At the optB86b-vdW level, Re2B [P63/mmc] shows a unit cell volume (Z = 2) of 72.12 Å³ and a volume per atom of 12.02 Å³. At the r2SCAN+D3(BJ) level, orthorhombic ZnSn2CaO4 [No. 44] shows a unit cell volume (16 atoms) of 262.4 Å³ and a volume per atom of 16.40 Å³. According to Stillinger-Weber (force field), trigonal ZnCd7S8 [No. 156] has a cell volume V (16 atoms) of 385.8 Å³. According to rev-vdW-DF2, triclinic ScKTeSe [No. 1] has a conventional cell volume (Z = 3) of 345.6 Å³.